First-principles data

zinc-blende cuprous chloride (at the r²SCAN equilibrium geometry) was studied in r2SCAN with independent particles and HSE06's gap, where absorption reaches 1 per μm, where its calculated optical gap equals 2.42 eV. Experimentally, it has a band gap of 3.35 eV (298 K, direct).